| compound | symmetry | functional | remark | result |
|---|---|---|---|---|
| ilmenite-type NaMgCl3 | - | r²SCAN | - | isochoric heat capacity (50 K) 33.0 J/(mol K); isochoric heat capacity (100 K) 76.5 J/(mol K); isochoric heat capacity (200 K) 108.0 J/(mol K); isochoric heat capacity (298 K) 116.5 J/(mol K); isochoric heat capacity (600 K) 122.5 J/(mol K); isochoric heat capacity (1000 K) 124.0 J/(mol K) |
| Mo1 S12 W1 Y5 | C2, no. 5 | PBEsol+DMFT | - | electronic heat capacity coefficient γ 49.02 mJ/(mol K²) |
| Cu1 Pd1 S2 | Pmna, no. 53 | r²SCAN | - | energy above hull 35 meV/atom; cohesive energy 3.82 eV/atom; states at Fermi level 0.29 per eV per atom; unenhanced Sommerfeld coefficient 2.68 mJ/(mol K²); density 5.30 g/cm³ |
| C1 Gd1 Os2 P1 | Cmcm, no. 63 | r²SCAN | - | energy above hull 152 meV/atom; cohesive energy 6.82 eV/atom; states at Fermi level 0.32 per eV per atom; unenhanced Sommerfeld coefficient 3.75 mJ/(mol K²); density 12.92 g/cm³; formation energy with spin-orbit coupling -0.549 eV/atom |
| As2 F7 Hf1 Pr3 | P6_3cm, no. 185 | a learned potential, harmonic, at constant volume, on a structure that the potential relaxed and DFT didn't | - | harmonic heat capacity at 298 K by a learned potential 290 J/(mol K) |
| SmRh3 | P63/mmc | r²SCAN | - | energy above hull 0.0 meV/atom; states at Fermi level 0.82 per eV per atom; unenhanced Sommerfeld coefficient 7.72 mJ/(mol K²); density 10.93 g/cm³ |
| Pb1 S2 Se2 Ti1 | P3m1, no. 156 | PBEsol+DMFT | - | electronic heat capacity coefficient γ 2.418 mJ/(mol K²) |
| Al6 Co1 Ru5 | Cmmm, no. 65 | PBEsol+DMFT | - | electronic heat capacity coefficient γ 25.52 mJ/(mol K²) |
| HgCdTe2 | Cm | r²SCAN+rVV10 | - | vibrational entropy (50 K) 55.6 J/(mol K); vibrational entropy (100 K) 105.6 J/(mol K); vibrational entropy (200 K) 168.4 J/(mol K); vibrational entropy (298 K) 206.8 J/(mol K); vibrational entropy (600 K) 276.0 J/(mol K); vibrational entropy (1000 K) 326.8 J/(mol K) |
| NiRhBi6 | C2/m | r²SCAN+rVV10 | - | energy above hull 18 meV/atom; cohesive energy 3.32 eV/atom; states at Fermi level 0.41 per eV per atom; unenhanced Sommerfeld coefficient 7.68 mJ/(mol K²); density 10.63 g/cm³; formation energy with spin-orbit coupling -0.020 eV/atom |
| a-Se-Te-Sb (31 at.% Te and 18 at.% Sb, balance Se) | - | r²SCAN+rVV10 | a learned potential made the glass | vibrational entropy at 300 K 5.69 k_B per atom; zero-point energy 20.1 meV/atom |
| Cd1 Mg1 S1 Se1 | P3m1, no. 156 | r²SCAN+rVV10 | - | vibrational entropy (50 K) 21.2 J/(mol K); vibrational entropy (100 K) 51.6 J/(mol K); vibrational entropy (200 K) 102.0 J/(mol K); vibrational entropy (298 K) 137.2 J/(mol K); vibrational entropy (600 K) 204.0 J/(mol K); vibrational entropy (1000 K) 254.4 J/(mol K) |